Computed values

hybrid DFT (HSE06) predicts that La2PbSnO6 (R3) has an E_form of -2.47 eV/atom.
DFT-PBEsol gives Rh2CoAl4 (P4/mmm) an E_form of -0.76 eV/atom.
DFT (r2SCAN) gives V3Te (Pm-3n) an E_form of -0.19 eV/atom.
DFT (r2SCAN) predicts that LuAgS2 (I4_1/amd) has an E_form of -1.49 eV/atom.
hybrid DFT (HSE06) predicts that Cd3Sn3S4Se2 (C2/m) (remark: doubtful: it includes the strain energy of another functional's geometry) has an E_form of -0.45 eV/atom.
DFT (r2SCAN) gives Y4TiO4Se4 (C2/m) an E_form of -2.94 eV/atom.
DFT (r2SCAN) gives Y12Fe6Sn (Im-3) an E_form of -0.04 eV/atom.
vdW-DF-cx predicts that AlCl3 (C2/m) has an E_form of -1.72 eV/atom. Measurements on AlCl3 (C2/m) find a formation enthalpy of -704 kJ/mol (monoclinic, 298.15 K).
DFT (r2SCAN) gives Sr2Pt4AgGa3 (P-4m2) an E_form of -0.81 eV/atom.
r2SCAN+rVV10 predicts that CsSeCN (Pnma) has an E_form of -0.48 eV/atom.
DFT (r2SCAN) predicts that RhAg2Ga (P4/mmm) has an E_form of -0.13 eV/atom.
SevenNet-0 (machine-learned potential) gives CaPbSeS (P4mm) an E_form of -1.29 eV/atom.